Computed values

## Zr4C3N (space group R-3m, No. 166)
the RPA on the bulk modulus (on r²SCAN's orbitals) results
bulk modulus in the random-phase approximation: 242 GPa